Simulation summary

Ag6CuS4 [C2] / r2SCAN meta-GGA / convex hull distance ΔE_hull 81 meV per atom / cohesion energy 3.07 eV/atom / D(EF) 0.39 per eV per atom / Sommerfeld parameter γ from the bare DOS at EF 10.0 mJ/(mol K²) / crystal density 6.76 g/cm³
Na2ZnGe2Se6 [I4/mcm] / r2SCAN+rVV10 / vibrational entropy at 50 K 73 J/(mol K) / vibrational entropy at 100 K 176 J/(mol K) / vibrational entropy at 200 K 330 J/(mol K) / vibrational entropy at 298 K 431 J/(mol K) / vibrational entropy at 600 K 617 J/(mol K) / vibrational entropy at 1000 K 756 J/(mol K)
BaGe2O5 (barium digermanate) [Cmce] / r2SCAN, harmonic, at constant volume / lattice specific heat at 298 K in the harmonic approximation (r2SCAN) 148.8 J/(mol K)
LuCr2Ga2 [I4/mmm] / PBEsol+DMFT / electronic specific heat coefficient 12.270 mJ/(mol K²)
Pd5Pt3 [I-4m2] / r2SCAN meta-GGA / convex hull distance ΔE_hull 10 meV per atom / cohesion energy 4.72 eV/atom / D(EF) 1.54 per eV per atom / Sommerfeld parameter γ from the bare DOS at EF 29.12 mJ/(mol K²) / crystal density 15.43 g/cm³ / formation energy with SOC -0.030 eV/atom
FeSn2 with 2 of 16 Sn atoms replaced by Pb / r2SCAN meta-GGA / volumetric change from elements to compound -12.29 % / formation energy relative to the pure elements 0.1012 eV/atom / energy relative to competing phases 0.1012 eV/atom
YZrGa4 [Immm] / r2SCAN meta-GGA / convex hull distance ΔE_hull 62 meV per atom / cohesion energy 4.17 eV/atom / D(EF) 0.31 per eV per atom / Sommerfeld parameter γ from the bare DOS at EF 4.32 mJ/(mol K²) / crystal density 6.65 g/cm³
Ti3Zn3C [Fd-3m] / r2SCAN meta-GGA / convex hull distance ΔE_hull 0.0 meV per atom / cohesion energy 4.25 eV/atom / D(EF) 0.52 per eV per atom / Sommerfeld parameter γ from the bare DOS at EF 8.61 mJ/(mol K²) / crystal density 6.15 g/cm³